NdRhIn<sub>5</sub> (space group #123) by r²SCAN => reflectance at a wavelength of 450 nm 58 %, reflectance at a wavelength of 550 nm 60 %, reflectance at a wavelength of 633 nm 58 %, reflectance at a wavelength of 650 nm 58 %
SrMg2Rh2B (space group P4/mmm) by r²SCAN => reflectance at a wavelength of 450 nm 42 %, reflectance at a wavelength of 550 nm 39 %, reflectance at a wavelength of 633 nm 39 %, reflectance at a wavelength of 650 nm 40 %
ErPtSi (space group #62) by r²SCAN => reflectance at a wavelength of 450 nm 39 %, reflectance at a wavelength of 550 nm 45 %, reflectance at a wavelength of 633 nm 44 %, reflectance at a wavelength of 650 nm 44 %
Pa2GeAs3 (space group P-4m2) by r²SCAN => reflectance at a wavelength of 450 nm 54 %, reflectance at a wavelength of 550 nm 52 %, reflectance at a wavelength of 633 nm 53 %, reflectance at a wavelength of 650 nm 53 %
NbPd4Cu (space group C2/m) by r²SCAN => reflectance at a wavelength of 450 nm 61 %, reflectance at a wavelength of 550 nm 57 %, reflectance at a wavelength of 633 nm 59 %, reflectance at a wavelength of 650 nm 59 %
Y<sub>4</sub>AuGaO (space group #63) by r²SCAN => reflectance at a wavelength of 450 nm 48 %, reflectance at a wavelength of 550 nm 52 %, reflectance at a wavelength of 633 nm 54 %, reflectance at a wavelength of 650 nm 53 %
Rh<sub>6</sub>Ga<sub>5</sub>Si (space group #71) by r²SCAN => reflectance at a wavelength of 450 nm 47 %, reflectance at a wavelength of 550 nm 47 %, reflectance at a wavelength of 633 nm 46 %, reflectance at a wavelength of 650 nm 47 %
ordered Hf<sub>0.75</sub>Ti<sub>0.25</sub>Ir<sub>3</sub> (space group #123) by r²SCAN => reflectance at a wavelength of 450 nm 59 %, reflectance at a wavelength of 550 nm 50 %, reflectance at a wavelength of 633 nm 50 %, reflectance at a wavelength of 650 nm 49 %